First-principles data

Within DFT (r2SCAN), Ca2B2O5 (P212121) is found to have a mass density of 2.79 g/cm^3, an energy relative to competing phases of -2 meV atom⁻¹ and a cohesive energy E_c of 6.48 eV atom⁻¹. Experiment gives Ca2B2O5 (P21/c) a density of 2.85 g/cm³.
Ti8Sn (Cmcm) was studied in r²SCAN+rVV10, where its mass density equals 5.26 g/cm^3, its energy relative to competing phases equals 26 meV atom⁻¹, its cohesive energy E_c equals 4.89 eV atom⁻¹ and its total density of states (TDOS) at E_F equals 0.72 per eV per atom.
NdRhCu (Imma) was studied in DFT (r2SCAN), where its mass density equals 9.65 g/cm^3, its energy relative to competing phases equals 20 meV atom⁻¹ and its total density of states (TDOS) at E_F equals 0.29 per eV per atom.
CsRbBr2Cl4 (R-3m) (2 + 2 superlattice) was studied in hybrid DFT (HSE06), where its mass density equals 3.192 g/cm^3, its average nearest-neighbor distance ⟨d_NN⟩ equals 2.661 Å, its length of lattice vector a equals 6.295 Å, its length of lattice vector c equals 47.30 Å, its avg. distance from Rb to its 8 NNs equals 3.622 Å and its avg. distance from Cs to its 8 NNs equals 3.630 Å.
Within r²SCAN+rVV10, CoTiW2S6 (Cmcm) is found to have a mass density of 6.78 g/cm^3, a cohesive energy E_c of 5.47 eV atom⁻¹ and a total density of states (TDOS) at E_F of 0.156 per eV per atom.
Within DFT (PBEsol), VTc (Pm-3m) is found to have a mass density of 9.26 g/cm^3 and a total density of states (TDOS) at E_F of 0.35 per eV per atom.
Within r²SCAN+rVV10, amorphous Ge22Se78 (remark: a learned potential made the glass) is found to have a ρ of 4.19 g/cm^3.
Within DFT (r2SCAN), CoPt2Zn (P4/mmm) is found to have a mass density of 15.49 g/cm^3 and a cohesive energy E_c of 4.76 eV atom⁻¹.